DFT results

trigonal AlAsIn5P5 (P3m1) by vdW-DF-C09 (remark: doubtful: it includes the strain energy of another functional's geometry) -> formation energy per atom -0.22 eV/atom